crystal & space group & functional & remark & result \\
\hline
Mg2Se3O8 & C2/c, monoclinic & r2SCAN & - & hull distance 21 meV/atom; cohesive energy (E_coh) 4.13 eV atom⁻¹; density ρ 3.66 g/cm^3 \\
BaAuNpTe3 & Cmcm & r²SCAN+rVV10 & - & hull distance 0.0 meV/atom; cohesive energy (E_coh) 4.40 eV atom⁻¹; density ρ 8.13 g/cm^3 \\
ErH2Cl & P-3m1, trigonal & r²SCAN+rVV10 & 4f levels left out & hull distance 0.0 meV/atom; density ρ 6.15 g/cm^3 \\
Fr2AgScCl6 & Fm-3m, cubic & r²SCAN+rVV10 & - & hull distance 0.0 meV/atom; density ρ 4.74 g/cm^3; ΔE_f with SOC -2.148 eV atom⁻¹ \\